First-principles data

With r2SCAN, we obtain for orthorhombic Ca3Co2Ge7 (space group Cmmm) a formation energy of -0.4 eV atom⁻¹. Calculations on hexagonal Y2ZrZn6 (space group P6/mmm) with r2SCAN yield a formation energy of -0.4 eV atom⁻¹. With r2SCAN, we obtain for rhombohedral ScGa3S6 (space group R3) a formation energy of -1.0 eV atom⁻¹. Calculations on Ti3Co2RuSi3 (space group Amm2) with MACE-MPA-0 (machine-learned potential) yield a formation energy of -0.8 eV atom⁻¹. Calculations on Cu7AgP4 (space group P-43m) with r2SCAN yield a formation energy of -0.1 eV atom⁻¹. Calculations on monoclinic Nb3N2 (space group C2/c) with r2SCAN yield a formation energy of -1.1 eV atom⁻¹. Calculations on tetragonal ordered K0.5Rb0.5AlSi (space group P4mm) with r²SCAN+rVV10 (remark: doubtful: it includes the strain energy of another functional's geometry) yield a formation energy of -0.1 eV atom⁻¹. With LDA, we obtain for SrCu2O3 (space group Cmmm) (remark: doubtful: it includes the strain energy of another functional's geometry) a formation energy of -1.6 eV atom⁻¹. With r2SCAN, we obtain for cubic Cr2MnFe (space group F-43m) a formation energy of 0.2 eV atom⁻¹. With r²SCAN+rVV10, we obtain for monoclinic Ag2HgGeTe2Se2 (space group C2) a formation energy of -0.2 eV atom⁻¹. With r²SCAN+rVV10, we obtain for a random alloy of Ag0.35Cu0.65InTe2 (space group I-42d) a formation energy of -0.3 eV atom⁻¹. With r²SCAN+rVV10, we obtain for cubic Mn4Rh4Co3IrSi4 (space group P-43m) (remark: doubtful: it includes the strain energy of another functional's geometry) a formation energy of -0.6 eV atom⁻¹. With r2SCAN, we obtain for monoclinic Zr20Si13 (space group P2/m) a formation energy of -0.9 eV atom⁻¹. With r2SCAN, we obtain for CaScOsO6 (space group P-31c) a formation energy of -2.3 eV atom⁻¹. With r²SCAN+rVV10, we obtain for rhombohedral K2CdZr3S8 (space group R3m) a formation energy of -1.6 eV atom⁻¹. With r²SCAN+rVV10, we obtain for orthorhombic YTeO3(NO3) (space group Cmce) a formation energy of -1.7 eV atom⁻¹. With HSE06, we obtain for tetragonal AgMg2AlTe4 (space group I-42m) a formation energy of -0.8 eV atom⁻¹. Calculations on monoclinic C6H8O2 (space group C2/m) with r²SCAN+rVV10 yield a formation energy of -0.2 eV atom⁻¹. With r2SCAN, we obtain for monoclinic Na2HfSi4O11 (space group C2/c) a formation energy of -3.0 eV atom⁻¹. With r²SCAN+rVV10, we obtain for monoclinic Na2Sr3ThS6 (space group C2/m) a formation energy of -2.2 eV atom⁻¹. Calculations on V2Co4Ni3 (space group C2/m) with r2SCAN yield a formation energy of -0.1 eV atom⁻¹. With r²SCAN-L, we obtain for hexagonal HfCuGe (space group P63/mmc) a formation energy of -0.4 eV atom⁻¹. With LDA, we obtain for Hf2Mn3Ga (space group R-3m) a formation energy of -0.4 eV atom⁻¹. With r²SCAN+rVV10, we obtain for Gd3CI3 (space group P21/m) a formation energy of -1.2 eV atom⁻¹. Calculations on HfZrPb4 (space group P-1) with HSE06 yield a formation energy of 0.0 eV atom⁻¹. Calculations on monoclinic Fr6At2Br3 (space group C2/m) with r²SCAN+rVV10 yield a formation energy of -1.6 eV atom⁻¹. With r²SCAN+U, we obtain for orthorhombic Ag3CrF8 (space group C222) a formation energy of -1.8 eV atom⁻¹. With r2SCAN, we obtain for CaY2Rh2GeSi2 (space group Cmcm) a formation energy of -1.0 eV atom⁻¹. With r²SCAN+rVV10, we obtain for Yb2S3 (space group Ia-3) a formation energy of -2.0 eV atom⁻¹. With r2SCAN, we obtain for hexagonal Pt2PbGe2 (space group P63/mmc) a formation energy of -0.3 eV atom⁻¹. Calculations on Ti3GeO8 (space group P-4m2) with r²SCAN+U yield a formation energy of -2.9 eV atom⁻¹. Calculations on orthorhombic La3Ir3Si7 (space group Amm2) with r2SCAN yield a formation energy of -1.0 eV atom⁻¹.